DFT results

crystal	symmetry	theory	remark	result
Co3CuAl	P2/m, #10	EAM (force field)	-	unit cell volume (10 atoms) 121.6 Å³
Cu3SbTe4	I-42m	r²SCAN	-	unit-cell volume (Z = 2) 446.5 Å³
Nb3ZrS5Te3	P3m1	r²SCAN+D3(BJ)	-	conventional cell volume (12 atoms) 272.6 Å³
Ca5In4Sn	P4/mmm, #123	r²SCAN	-	cell volume V 283.0 Å³; number of atoms in the cell 10
Hg7InS6Cl5	P-1, #2	SCAN	-	cell volume (Z = 2) 987.6 Å³
AcReN3	Pm-3m, #221	r²SCAN+rVV10	-	cell volume 63.15 Å³; number of atoms in the cell 5; volume per atom 12.63 Å³
Au6GeBi2	P-3m1	r²SCAN	-	unit cell volume 186.8 Å³; number of atoms in the cell 9
BaCaCu2Si2	Pmm2, #25	PBEsol	-	conventional cell volume 133.4 Å³; number of formula units Z 1
L12-ordered NiPt3	-	r²SCAN-L	-	volume of the conventional unit cell 58.41 Å³; number of formula units Z 1; volume per atom 14.60 Å³
In4Ga3AlAs8	P-4m2	MACE-MPA-0 (machine-learned potential)	-	unit cell volume 426.7 Å³; number of formula units Z 1
Fe2InI8	Cm, #8	r²SCAN+U+rVV10	-	unit-cell volume (Z = 2) 856.7 Å³
Sb4S2SeTe3	Cm	rVV10	-	unit cell volume 599.3 Å³; number of atoms in the cell 20
V4ZnInN2	P-6m2	SevenNet-0 (machine-learned potential)	-	cell volume V 100.3 Å³; number of formula units Z 1
AlPO4	Fddd, #70	r²SCAN	-	cell volume V (Z = 16) 2001 Å³
SrRhSn	C2/m, #12	r²SCAN	-	volume of the conventional unit cell 314.4 Å³; number of atoms in the cell 12
Pb4MgS2Se3	R-3m	AM05+U	-	unit-cell volume (hexagonal axes) 774.6 Å³; number of formula units Z 3
KHgCl3	Pm-3m, #221	vdW-DF3-opt2	-	conventional cell volume (5 atoms) 145.5 Å³
Ba2SmMgN3	P3m1, #156	r²SCAN	-	unit cell volume (70 atoms) 1443 Å³
UNiSi	Pnma	r²SCAN	-	unit cell volume 186.0 Å³; number of atoms in the cell 12
RbLiHfF6	P312, #149	PBEsol+U	-	cell volume (Z = 1) 154.1 Å³
(H3O)2Sr(SO4)2	C2, #5	r²SCAN+rVV10	-	unit cell volume 407.0 Å³; number of atoms in the cell 38
YRhZn4	F-43m, #216	CAM-B3LYP	-	unit-cell volume 373.5 Å³; number of atoms in the cell 24
KU2S6	Immm	r²SCAN	doubtful: this method may have relaxed the cell to another structure than the given one	unit cell volume (18 atoms) 452.5 Å³; volume per atom 25.14 Å³
Co5Ni3B4	Amm2, #38	MACE-MPA-0 (machine-learned potential)	-	unit cell volume (Z = 2) 208.8 Å³; volume per atom 8.698 Å³